First-principles data

We ran BEEF-vdW on a substitutional Si impurity at the Sb site (site 1 of 3) in tetragonal In₂Ga₃AlSb₆ in #115 (1 in 12) and found that its computed electronic gap between occupied and empty levels is 0.000 eV.